compound & symmetry & system & method & remark & result \\
\hline
silver germanide Ag$_{7}$Ge & Fm$\bar{3}$m & - & r2SCAN & - & ⟨q$_{Bader}$⟩(Ag) 0.00 e; ⟨q$_{Bader}$⟩(Ge) 0.01 e \\
CrGa2S4 & P-3m1 & -0.75% biaxial strain in the (0001) plane & rVV10 & - & lowest zone-centre optic mode frequency (negative when imaginary) 25.43 cm-1 \\
PbTiO$_{3}$ (lead titanate) & P2/c & (110) facet, top layer O, then PbTi, from the bulk band edges & r2SCAN & - & surface electron affinity (EA) 3.2 eV \\
Nb$_{4}$AlC$_{3}$ (0001) [P6$_{3}$/mmc]/BaH$_{2}$ (100) [Pnma] interface & - & - & r²SCAN+rVV10 with HSE06 band edges & this method failed a lab check: a barrier's change between two metals on one substrate & n-type Schottky barrier height 0.84 eV; p-type Schottky barrier height 3.05 eV \\
cesium sodium silver fluoride Cs$_{3}$Na$_{2}$AgF$_{9}$ & P$\bar{3}$m1 & - & r2SCAN & - & magnetisation μ$_{0M}$ 0.044 T; degree of spin polarisation at the Fermi energy 99 % \\
CuVO4 & Imma & electrons & r²SCAN + spin-orbit coupling & The undoped crystal's own electrons and holes change the coefficient by 10 μV/K or more up to 10²⁰ per cm³ at 600 K and up to 10²⁰ at 900 K, and the second set's often at heavier doping and lower temperature too. Those values, of which some even have their sign reversed, hang on the gap, and on giving electrons and holes the same relaxation time. r2SCAN usually makes a gap too narrow. HSE06 gives these bands a gap of 1.88 eV & absolute Seebeck coefficient S(T = 600 K) at doping level N = 1e+18 cm⁻³ 73 μV/K; absolute Seebeck coefficient S(T = 600 K) at doping level N = 1e+19 cm⁻³ -135 μV/K; absolute Seebeck coefficient S(T = 600 K) at doping level N = 1e+20 cm⁻³ -388 μV/K; absolute Seebeck coefficient S(T = 600 K) at doping level N = 1e+21 cm⁻³ -204 μV/K \\
film of Al (110) [Fm$\bar{3}$m] on CuAlSe$_{2}$ (110) [I$\bar{4}$2d] & - & - & r²SCAN+rVV10 & - & shortest distance across the interface 2.42 Å; interfacial dipole energy -0.969 eV \\
F$_{2}$IRb & R$\bar{3}$m & - & r2SCAN & - & ⟨q$_{Bader}$⟩(Rb) 0.92 e; ⟨q$_{Bader}$⟩(I) 0.55 e; ⟨q$_{Bader}$⟩(F) -0.74 e \\
CsWCl$_{6}$ (cesium hexachlorotungstate(V)) & C2/c & (133) facet, top layer 2 Cl (out of CsWCl$_{6}$), then CsWCl$_{4}$ (out of CsWCl$_{6}$) and CsWCl$_{6}$ & r²SCAN+U+rVV10 & - & energy of filled surface states above the top of the valence band 0.14 eV; mean of the two principal surface stresses (tension positive) 0.0 N/m \\
AgAm2Cl8 & C2/m & - & HSE06 & - & theoretical minimum direct band gap 1.09 eV \\
titanium manganese aluminum carbide Ti$_{2}$Mn$_{4}$Al$_{3}$C$_{3}$ & C2/c & - & r2SCAN & - & E$_{f}$ -0.4 eV/atom \\
Nb$_{2}$O$_{13}$Te$_{4}$ & P$\bar{1}$ & - & r2SCAN & - & elastic constant C$_{44}$ 43.5 GPa; elastic constant C$_{55}$ 37.8 GPa; elastic constant C$_{66}$ 24.1 GPa; elastic constant C$_{14}$ 1.2 GPa; elastic constant C$_{15}$ 8.3 GPa; elastic constant C$_{16}$ 3.4 GPa \\